Computed values

HfZrN (Pmn21) by PET-OMAD-S (machine-learned potential) => unit-cell volume 91.67 Å³, number of atoms in the cell 6
Rb2VMnF6 (Fm-3m) by r2SCAN => volume of the conventional unit cell 591.8 Å³, number of formula units Z 4
MoPoTe2 (Pmm2) by r2SCAN+rVV10 => volume of the unit cell 235.4 Å³, number of atoms in the cell 8, volume per atom 29.42 Å³
Cs2Ru8Ir4Al7Ge3Si2 (I4/mmm) by r2SCAN+rVV10 => unit cell volume 840.8 Å³, number of atoms in the cell 52
FeCoPt (Imm2) by EAM (force field) => cell volume V (Z = 2) 72.64 Å³
Hg3Mg3Se5Te (P3m1) by CAM-B3LYP => unit-cell volume 348.1 Å³, number of atoms in the cell 12, volume per atom 29.01 Å³
MoPt3 (Pmmm) by PET-OMat-S (machine-learned potential) => volume of the conventional unit cell 61.74 Å³, number of atoms in the cell 4, volume per atom 15.43 Å³
TiTe5 (Cmcm) by vdW-DF-cx => unit cell volume (Z = 4) 736.3 Å³